First-principles data

Calculations on the yttrium cobalt fluoride YCoF6 (C2) with r2SCAN+U yield an electron density of states mass of 29 m_e, an effective density of conduction states at 300 K of 4e+21 per cm³, a distance to the next conduction band of its spin of 0.17 eV, a hole mass of 13 m_e, a hole density of states mass of 9.7 m_e and an effective density of valence states at 300 K of 7.6e+20 per cm³.